Simulation summary

With PET-MAD-S 1.6 (machine-learned potential), we obtain for hexagonal zinc telluride (P63mc) a conventional cell volume of 114.1 Å³ and a number of formula units Z of 2.
Calculations on AgRuO4 (I-4) with DFT-r2SCAN yield a conventional cell volume of 195.2 Å³, a number of atoms in the cell of 12 and a volume per atom of 16.27 Å³.
Calculations on Co2Pd2Ni5 (C2/m) with MACE-MPA-0 (machine-learned potential) yield a conventional cell volume of 216.8 Å³ and a number of atoms in the cell of 18.
With DFT-PBE, we obtain for Al4Sb3As (P-43m) a conventional cell volume of 227.1 Å³ and a number of formula units Z of 1.
With r2SCAN+rVV10, we obtain for TaCo3CuAs4 (P4/nmm) a conventional cell volume of 259.7 Å³ and a number of atoms in the cell of 18.
With DFT-r2SCAN, we obtain for Mg2HfZrRh4 (P4/mmm) a conventional cell volume of 127.8 Å³, a number of formula units Z of 1 and a volume per atom of 15.98 Å³.
With DFT-PBE, we obtain for ordered Hg0.5Zn0.5S0.5Se0.5 (P3m1) a conventional cell volume of 101.0 Å³ and a number of atoms in the cell of 4.
With r2SCAN+rVV10, we obtain for LiAgTe (P4/nmm) a conventional cell volume (Z = 2) of 139.5 Å³.
Calculations on B2AsSb (R3m) with r2SCAN+SOC yield a conventional cell volume (hexagonal axes) of 381.5 Å³ and a number of formula units Z of 6.
Calculations on HfZr2N (Immm) with DFT-PBEsol yield a conventional cell volume of 140.9 Å³ and a number of formula units Z of 2.
Calculations on HgCd2SSe2 (Cm) with DFT-PBEsol yield a conventional cell volume of 325.8 Å³, a number of formula units Z of 2 and a volume per atom of 27.15 Å³.
Calculations on LiPdP (F-43m) with rMS-RPBEl yield a conventional cell volume (12 atoms) of 178.7 Å³.
With PET-OMat-S (machine-learned potential), we obtain for HfSi2CGe2 (Imm2) a conventional cell volume (Z = 2) of 224.4 Å³.
With DFT-PBEsol, we obtain for KYbSiS4 (P21) a conventional cell volume of 333.5 Å³ and a number of atoms in the cell of 14.
Calculations on Ru4CuAl5 (P-6m2) with MACE-MPA-0 (machine-learned potential) yield a conventional cell volume (10 atoms) of 138.7 Å³ and a volume per atom of 13.87 Å³.
With DFT-PBEsol, we obtain for InGa5P3Sb2As (Pm) a conventional cell volume of 288.1 Å³ and a number of atoms in the cell of 12.
With r2SCAN+rVV10, we obtain for Li4Cr2ReO7 (P1) a conventional cell volume of 120.4 Å³ and a number of atoms in the cell of 14.
Calculations on PdVF6 (P-1) with r2SCAN+U yield a conventional cell volume of 103.1 Å³, a number of formula units Z of 1 and a volume per atom of 12.89 Å³.
With DFT-r2SCAN, we obtain for MgAgAu14 (P4/mmm) a conventional cell volume (Z = 1) of 279.2 Å³.
Calculations on GdIr2Be2 (I4/mmm) with DFT-r2SCAN yield a conventional cell volume (Z = 2) of 151.2 Å³.
Calculations on SnSiO4 (P2) with DFT-PBEsol yield a conventional cell volume (18 atoms) of 251.8 Å³.
With DFT-HSE06, we obtain for Cd3Zn2S2Te3 (R3m) a conventional cell volume (hexagonal axes) of 863.2 Å³ and a number of formula units Z of 3.
Calculations on LaBN2 (R-3c) with DFT-HSE06 yield a conventional cell volume (hexagonal axes, 72 atoms) of 931.0 Å³.
With EAM (force field), we obtain for Co5Al7 (Amm2) a conventional cell volume (Z = 2) of 341.5 Å³.